Computed values

Zn3SeTe2 in P3m1, (11-20) face, 6.4 Å film
functional: RPBE+D3
theoretical band gap: 1.8 eV

LaBO2F2 in C2
functional: r2SCAN+rVV10
density: 4.94 g/cm³
energy above competing phases: 52 meV/atom
cohesive energy: 6.66 eV/atom